| Formula | Symmetry | Functional | Result |
|---|---|---|---|
| LaMgCu$_{2}$Zn$_{2}$ | P$\bar{3}$m1, no. 164 | DFT (r2SCAN) | distance to the convex hull 39 meV/atom; E$_{coh}$ 2.96 eV per atom; DOS(E$_{F}$) 0.65 per eV per atom; bare Sommerfeld coefficient 9.18 mJ/(mol K²); crystallographic density D$_{x}$ 6.25 g/cm³ |
| Co$_{6}$ZnAs$_{4}$ | P$\bar{6}$m2, no. 187 | DFT (r2SCAN) | distance to the convex hull 116 meV/atom; E$_{coh}$ 3.80 eV per atom; DOS(E$_{F}$) 0.41 per eV per atom; bare Sommerfeld coefficient 10.7 mJ/(mol K²); crystallographic density D$_{x}$ 8.60 g/cm³ |
| Ni$_{5}$GeSb | P4/mmm, no. 123 | DFT (r2SCAN) | distance to the convex hull 63 meV/atom; E$_{coh}$ 4.39 eV per atom; DOS(E$_{F}$) 0.48 per eV per atom; bare Sommerfeld coefficient 7.84 mJ/(mol K²); crystallographic density D$_{x}$ 9.06 g/cm³; energy of formation including the spin-orbit interaction -0.147 eV per atom |
| AgAuRu2Se5 | Pca21 | PET-MAD, harmonic, at constant volume, on a structure that the potential relaxed and DFT didn't | harmonic heat capacity at 298 K by a learned potential 212.4 J/(mol K) |
| BaBi | P6$_{3}$/mmc, no. 194 | r2SCAN+rVV10 | distance to the convex hull 31 meV/atom; E$_{coh}$ 3.46 eV per atom; DOS(E$_{F}$) 0.36 per eV per atom; bare Sommerfeld coefficient 1.70 mJ/(mol K²); crystallographic density D$_{x}$ 6.45 g/cm³; energy of formation including the spin-orbit interaction -1.077 eV per atom |
| Sr$_{4}$Zn$_{3}$In | Pmm2, no. 25 | DFT (r2SCAN) | distance to the convex hull 39 meV/atom; E$_{coh}$ 2.02 eV per atom; DOS(E$_{F}$) 0.84 per eV per atom; bare Sommerfeld coefficient 15.92 mJ/(mol K²); crystallographic density D$_{x}$ 4.22 g/cm³ |
| Ag$_{4}$ZnAl$_{2}$ | R$\bar{3}$m, no. 166 | DFT (r2SCAN) | distance to the convex hull 76 meV/atom; E$_{coh}$ 2.85 eV per atom; DOS(E$_{F}$) 0.26 per eV per atom; bare Sommerfeld coefficient 4.34 mJ/(mol K²); crystallographic density D$_{x}$ 7.62 g/cm³ |
| YMg$_{2}$Au$_{8}$ | C2/m, no. 12 | DFT (r2SCAN) | distance to the convex hull 29 meV/atom; E$_{coh}$ 3.70 eV per atom; DOS(E$_{F}$) 0.26 per eV per atom; bare Sommerfeld coefficient 6.6 mJ/(mol K²); crystallographic density D$_{x}$ 14.17 g/cm³; energy of formation including the spin-orbit interaction -0.531 eV per atom |